Simulation summary

When Al4As3Sb (I-42m) is calculated with PET-OMAD-S (machine-learned potential), the minimum optical phonon frequency ω_min at the Γ point (imaginary modes negative) is 80.87 1/cm, the mean coefficient of linear thermal expansion at room temperature is 3.161 ×10⁻⁶ K⁻¹, the Gruneisen gamma at room temperature is 0.386, the isobaric heat capacity at room temperature is 178.88 J/(mol K) and the entropy at 298.15 K is 236.72 J/(mol K).

When Heusler ScPd2Sn (Fm-3m) is calculated with DFT (PBEsol), the minimum optical phonon frequency ω_min at the Γ point (imaginary modes negative) is 79.84 1/cm, the mean coefficient of linear thermal expansion at room temperature is 15.08 ×10⁻⁶ K⁻¹, the Gruneisen gamma at room temperature is 2.723, the isobaric heat capacity at room temperature is 101.08 J/(mol K) and the entropy at 298.15 K is 167.08 J/(mol K).